Simulation summary

In4NPAs2 (P-4m2) was studied in MACE-MPA-0 (machine-learned potential), where its elastic constant C44 equals 32.56 GPa, its Poisson's ratio (Hill average) equals 0.335, its Vickers hardness (empirical estimate) equals 3.850 GPa, its longitudinal speed of sound in a polycrystal equals 4.340 km/s, its transverse speed of sound in a polycrystal equals 2.161 km/s and its elastic Debye temperature equals 247.3 K.